* LaScSi (I4/mmm): r²SCAN root-mean-square displacement of lanthanum along the c axis at 298 K 0.082 Å, square root of the mean-square displacement (MSD) of La along an axis normal to c at 298 K 0.087 Å, root-mean-square displacement of scandium along the c axis at 298 K 0.105 Å, square root of the mean-square displacement (MSD) of Sc along an axis normal to c at 298 K 0.093 Å, root-mean-square displacement of silicon along the c axis at 298 K 0.088 Å, square root of the mean-square displacement (MSD) of Si along an axis normal to c at 298 K 0.088 Å
* Sr2Pd4GeBi3 (P-4m2): r²SCAN plasma energy 4.30 eV, RMS Fermi velocity 5.74 ×10⁵ m/s, ρ_0λ product 16.2 ×10⁻¹⁶ Ω m², min. plasma freq. 2.74 eV, largest intraband plasma frequency 4.89 eV, ρλ product along the best axis 12.8 ×10⁻¹⁶ Ω m²
* CuCmO2 (R-3m): r²SCAN Cu–O nearest-neighbor distance 1.80 Å, shortest Cm–O bond length 2.37 Å
* La3Mg3PdAu2 (P-62m): r²SCAN average Bader charge of La 1.36 e, average Bader charge of Mg 1.23 e, average Bader charge of Pd -3.17 e, average Bader charge of Au -2.30 e